First-principles data

Crystal, Space group, Method, Principal EFG component V_zz at the Sr site [×10²¹ V/m²], Strontium electric field gradient (EFG) asymmetry parameter, Modulus of the strontium nuclear quadrupole coupling e²Qq/h [MHz], Highest NQR transition frequency for Sr [MHz], Principal EFG component V_zz at the Ni site [×10²¹ V/m²], Nickel electric field gradient (EFG) asymmetry parameter
tetragonal Sr2NiRh3As4, "P-4m2, no. 115", DFT (r2SCAN), -0.57, 0.28, 4.20, 0.696, -0.25, 0.00